Simulation summary

wurtzite AlN (space group P63mc), C on N's site next to a vacancy of Al; hybrid DFT (HSE06) (remark: C_N–v_Al(-4) may not be converged; C_N–v_Al can rearrange into a lower defect; shallow levels aren't counted); lowest stable charge: -4 e